DFT results

Compound  Symmetry  Functional  Remark  Result
eta-Mn3N2  I4/mmm  PET-OMat-S (machine-learned potential)  -  cell volume (10 atoms) 97.04 Å³; volume per atom 9.704 Å³
SnMo3Nb3Ge  R3  r2SCAN meta-GGA  -  conventional cell volume (hexagonal axes) 401.4 Å³; number of formula units Z 3
CdCu2SiSe3S  Cm  r2SCAN meta-GGA  -  cell volume 344.2 Å³; number of atoms in the cell 16
CdP2H  C2221  r2SCAN meta-GGA  -  unit cell volume (32 atoms) 654.7 Å³
Al2NiCo  P4/mmm  DFT (PBEsol)  -  volume of the conventional unit cell (4 atoms) 45.99 Å³
Cu3Au-type Pd3Pu  -  DFT (PBEsol)  not the ground state  conventional cell volume 67.71 Å³; number of atoms in the cell 4
Sc4SbTe4  I4/m  r²SCAN+rVV10  -  cell volume V (Z = 2) 496.6 Å³; volume per atom 27.59 Å³
Cu3MnNi4  Fmm2  r2SCAN meta-GGA  -  volume of the conventional unit cell (Z = 4) 359.9 Å³; volume per atom 11.25 Å³
ZrHfN2Cl2  R3m  r2SCAN meta-GGA  -  cell volume (hexagonal axes) 320.8 Å³; number of formula units Z 3; volume per atom 17.82 Å³
ZrHfSi4  P-1  HSE06 hybrid DFT  -  unit-cell volume 196.4 Å³; number of formula units Z 2
Cd2GeSiAs4  I-42m  HISS  -  cell volume V 387.8 Å³; number of atoms in the cell 16; volume per atom 24.24 Å³
Al3InN4  P3m1  DFT-LDA  -  unit cell volume 91.15 Å³; number of formula units Z 1